DFT results

Compound  Symmetry  Method  Result
Li2AgAuSnS4  I222  TM  cell volume V 367.4 Å³; number of atoms in the cell 18
hexagonal Laves phase LaOs₂  -  HSE06+D3  cell volume (Z = 4) 218.8 Å³
AuIn  P6₃/mmc  r2SCAN  cell volume V (4 atoms) 89.36 Å³; volume per atom 22.34 Å³
Ba₃P₂Se₈  R3̄m  r2SCAN  conventional cell volume (hexagonal axes, Z = 3) 1152 Å³